Simulation summary

orthorhombic BaAuSnBi [Cmcm, #63], temperature: 300
functional: PET-OMAD, anharmonic (SCPH), on a structure that the potential relaxed and DFT didn't
static ω_min in the supercell (SCPH, ML potential, T = 300 K): 8 cm⁻¹
lowest static phonon frequency among unit-cell-doubling modes at 300 K from SCPH using a machine-learning interatomic potential: 15 cm⁻¹
anharmonicity measure σ^A at 300 K (SCPH, MLIP): 0.50
vibrational free energy at 300 K from SCPH with a machine-learned potential: -84.3 meV per atom
lowest temperature of dynamical stability from SCPH with an MLIP: 0.0 K